Task: estimate the DFT (r2SCAN) result for trigonal Ru2ZnO6 (space group #150).
Answer: mean force-constant self-term for Zn 170 N/m, mean force-constant self-term for Ru 449 N/m and mean force-constant self-term for O 209 N/m

Q: What does r2SCAN+U give for Sr3LaMn2W2O12 (space group P1)?
A: The mean force-constant self-term for Sr is 110 N/m, the mean force-constant self-term for La is 166 N/m, the mean force-constant self-term for Mn is 142 N/m, the mean force-constant self-term for W is 569 N/m and the mean force-constant self-term for O is 181 N/m.